Q: What does PBEsol give for LaY2O4I (space group #123)?
A: The volume of the conventional unit cell (8 atoms) is 148.2 Å³.

Q: What does HSE06 give for BaPdSb (space group P63/mmc)?
A: The volume of the unit cell (6 atoms) is 181.1 Å³.

Q: What does PBE give for Ge4Si (space group #119)?
A: The volume of the conventional unit cell is 460.9 Å³ and the number of formula units Z is 4.

Q: What does PET-OMat-S (machine-learned potential) give for zinc-blende BP (space group F-43m)?
A: The unit-cell volume (Z = 4) is 93.94 Å³.